Crystal, Space group, Functional, Result
Cs2GdYO4, P-3m1, DFT (r2SCAN), mn* parallel to the (001) plane 0.42 m_0; conduction-band effective mass along c 0.92 m_0
Tl2Co(SeO4)2·6H2O, P21/c, r2SCAN+U, electron effective mass at 4° from [101] 1.9 m_0; electron effective mass at 19° from [10−1] 3.0 m_0; electron mass parallel to the b-axis 4.2 m_0
CuAsOSe, "P21, No. 4", DFT (r2SCAN), effective mass of conduction electrons along a direction inclined 20° to the reciprocal lattice vector a* 0.88 m_0; electron mass parallel to the b-axis 1.2 m_0; electron effective mass in a direction tilted 20 degrees from the c axis 1.4 m_0
RbBrCl2, R-3m, r2SCAN+rVV10, mn* parallel to the (001) plane 5.2 m_0; conduction-band effective mass along c 0.52 m_0
MoCeNaO4, "Imma, No. 74", r2SCAN+U, electron mass parallel to the b-axis 20 m_0
NaSi2N3, Cmc21, DFT (r2SCAN), conduction-band effective mass along c 0.39 m_0; electron mass parallel to the b-axis 0.41 m_0; effective mass of electrons along the crystallographic a axis 0.44 m_0
Ca5Si2N6, "C2/c, No. 15", DFT (r2SCAN), electron mass parallel to the b-axis 0.43 m_0; effective mass of conduction electrons along a direction inclined 4° to the reciprocal lattice vector a* 0.56 m_0; electron effective mass in a direction tilted 4 degrees from the c axis 0.60 m_0
InNa5S4, "P21/m, No. 11", DFT (r2SCAN), electron mass parallel to the b-axis 0.30 m_0; electron effective mass at 24° from [10−1] 0.32 m_0; electron effective mass at 15° from [101] 0.35 m_0